Calculations on HfAu4 (space group Fmmm) with PET-MAD-S 1.6 (machine-learned potential) yield a unit cell volume of 366.7 Å³ and a number of formula units Z of 4.
Calculations on Ca$_2$LaRh (space group No. 62) with DFT (r2SCAN) yield a unit cell volume (16 atoms) of 500.8 Å³ and a volume per atom of 31.30 Å³.
Calculations on BaZrO$_3$ (space group No. 140) with DFT (r2SCAN) yield a unit cell volume (Z = 4) of 297.4 Å³.
With BEEF-vdW, we obtain for Ni$_4$Ag$_3$ (space group No. 139) a unit cell volume of 199.5 Å³ and a number of atoms in the cell of 14.
Calculations on cubic double perovskite Ba$_2$YBiO$_6$ with hybrid DFT (HSE06) yield a unit cell volume (40 atoms) of 630.8 Å³.
With r2SCAN+U, we obtain for Sr3CaMn2FeO10 (space group I4mm) a unit cell volume of 397.1 Å³, a number of formula units Z of 2 and a volume per atom of 11.68 Å³.
Calculations on LuAl$_3$ (space group No. 194) with DFT (PBEsol) yield a unit cell volume (Z = 2) of 145.2 Å³ and a volume per atom of 18.15 Å³.
Calculations on cubic CaTiO$_3$ (space group No. 221) with DFT (r2SCAN) yield a unit cell volume (Z = 1) of 57.16 Å³.
With r2SCAN+rVV10, we obtain for LiHoP$_2$S$_6$ (space group No. 163) a unit cell volume of 438.4 Å³, a number of formula units Z of 2 and a volume per atom of 21.92 Å³.
Calculations on A15 V3Si (space group Pm-3n) with DFT (PBE) yield a unit cell volume (Z = 2) of 104.6 Å³.
Calculations on CuBe$_2$ (space group No. 227) with DFT (r2SCAN) yield a unit cell volume of 211.4 Å³ and a number of formula units Z of 8.
Calculations on NaLiIBr (space group No. 156) with hybrid DFT (HSE06) yield a unit cell volume of 137.4 Å³ and a number of atoms in the cell of 4.
Calculations on VRuCoGa (space group No. 216) with DFT (PBEsol) yield a unit cell volume of 198.3 Å³, a number of formula units Z of 4 and a volume per atom of 12.40 Å³.
Calculations on Ti2AlAg (space group P4/mmm) with hybrid DFT (HSE06) yield a unit cell volume of 65.58 Å³ and a number of atoms in the cell of 4.
With DFT (PBEsol), we obtain for Ca$_3$Bi$_2$ (space group No. 164) a unit cell volume (5 atoms) of 168.9 Å³.
With vdW-DF-C09, we obtain for IrRu$_3$ (space group No. 12) a unit cell volume of 109.4 Å³, a number of formula units Z of 2 and a volume per atom of 13.67 Å³.
With GFN1-xTB (tight binding), we obtain for Si$_5$C (space group No. 156) a unit cell volume (Z = 1) of 109.8 Å³ and a volume per atom of 18.30 Å³.
Calculations on MoWCo$_4$Ni$_2$ (space group No. 65) with hybrid DFT (HSE06) yield a unit cell volume (16 atoms) of 179.6 Å³.
Calculations on Nb4AsP3 (space group Cm) with PET-MAD-S 1.6 (machine-learned potential) yield a unit cell volume of 261.9 Å³ and a number of atoms in the cell of 16.
Calculations on InGaO$_3$ (space group No. 155) with revTPSS yield a unit cell volume (hexagonal axes) of 341.6 Å³ and a number of formula units Z of 6.
Calculations on Hf$_2$PtNi (space group No. 38) with DFT (PBEsol) yield a unit cell volume (Z = 2) of 137.2 Å³.
With DFT (r2SCAN), we obtain for TiNiPd (space group No. 12) a unit cell volume (Z = 4) of 164.2 Å³.
Calculations on Mg3CdHf4Co6 (space group Pm) with PET-OMat-S (machine-learned potential) yield a unit cell volume of 229.4 Å³, a number of formula units Z of 1 and a volume per atom of 16.39 Å³.
Calculations on WZr$_3$Te$_8$ (space group No. 44) with rev-vdW-DF2 yield a unit cell volume of 696.4 Å³, a number of formula units Z of 2 and a volume per atom of 29.02 Å³.
Calculations on Sc$_2$In$_2$Al$_3$N$_7$ (space group No. 160) with DFT (r2SCAN) yield a unit cell volume (hexagonal axes, 42 atoms) of 438.1 Å³.
Calculations on SrMnAl6 (space group P4/mmm) with DFT (PBEsol) yield a unit cell volume (Z = 1) of 155.8 Å³.
With DFT (r2SCAN), we obtain for Fe2Co2Al (space group R-3m) a unit cell volume (hexagonal axes, 15 atoms) of 174.1 Å³.
With LAK, we obtain for alpha-Li$_3$N a unit cell volume (4 atoms) of 43.44 Å³.
With DFT (PBEsol), we obtain for Nb2CuAl3 (space group R-3m) a unit cell volume (hexagonal axes, Z = 3) of 267.8 Å³.
With r2SCAN+rVV10, we obtain for NaLiPt$_2$Al$_2$ (space group No. 164) a unit cell volume of 89.34 Å³ and a number of formula units Z of 1.
Calculations on In$_4$PAs$_3$ (space group No. 38) with SevenNet-l3i5 (machine-learned potential) yield a unit cell volume of 461.9 Å³, a number of formula units Z of 2 and a volume per atom of 28.87 Å³.
With hybrid DFT (HSE06), we obtain for CsRbS (space group No. 216) a unit cell volume of 510.6 Å³ and a number of formula units Z of 4.